DFT (PBEsol) run on Ag2CdSnSe3Te (space group Cm) finished: unit cell volume (16 atoms) = 456.5 Å³
DFT (PBEsol) run on Ag1 Ga1 Pt1 Zn1 (space group P4mm, tetragonal) finished: unit cell volume (4 atoms) = 62.11 Å³
r²SCAN+rVV10 run on Ba1 Br6 Ca1 Mg1 (space group P-31c, trigonal) finished: unit cell volume = 608.8 Å³, number of atoms in the cell = 18
DFT (PBEsol) run on Mo2 Ni1 Pt4 Si5 (space group Pm, monoclinic) finished: unit cell volume = 173.1 Å³, number of formula units Z = 1
DFT (PBEsol) run on Cd1 S1 Se1 Te1 Zn2 (space group C2, monoclinic) finished: unit cell volume (24 atoms) = 595.5 Å³
LAK run on orthorhombic NiGe (space group Pnma, orthorhombic) finished: unit cell volume = 111.4 Å³, number of atoms in the cell = 8
GFN1-xTB (tight binding) run on C1 Si1 (space group P-6m2, hexagonal) finished: unit cell volume = 19.55 Å³, number of atoms in the cell = 2, volume per atom = 9.774 Å³
DFT-LDA run on Al1 In1 N2 (space group P3m1, trigonal) finished: unit cell volume = 50.52 Å³, number of formula units Z = 1
MACE-MPA-0 (machine-learned potential) run on As1 Ba3 H3 Mg3 P2 (space group R3, rhombohedral) finished: unit cell volume (hexagonal axes, Z = 3) = 778.9 Å³, volume per atom = 21.64 Å³
PET-MAD-S 1.6 (machine-learned potential) run on Ba1 Ca1 Sn2 Zn2 (space group P-3m1, trigonal) (remark: doubtful: it relaxed to a cell whose proportions differ from the given one's by over 8%) finished: unit cell volume = 168.1 Å³, number of formula units Z = 1
DFT (PBE) run on Li2 Na1 Te3 Tl1 (space group P4/mmm, tetragonal) finished: unit cell volume (7 atoms) = 229.8 Å³
HSE12 run on RuCu7 (space group P4/mmm) finished: unit cell volume = 97.86 Å³, number of atoms in the cell = 8, volume per atom = 12.23 Å³
SevenNet-l3i5 (machine-learned potential) run on K1 Na2 Rb1 Te4 Zr1 (space group P2, monoclinic) finished: unit cell volume = 417.3 Å³, number of atoms in the cell = 9
DFT (PBEsol) run on O3 Sr1 Ti1 (space group P4mm, tetragonal) finished: unit cell volume = 59.31 Å³, number of atoms in the cell = 5, volume per atom = 11.86 Å³
r2SCAN meta-GGA run on Be1 Cd2 S2 Se1 (space group P3m1, trigonal) finished: unit cell volume = 135.9 Å³, number of atoms in the cell = 6, volume per atom = 22.66 Å³
BEEF-vdW run on Nb2 S1 (space group P4/nmm, tetragonal) finished: unit cell volume = 106.8 Å³, number of formula units Z = 2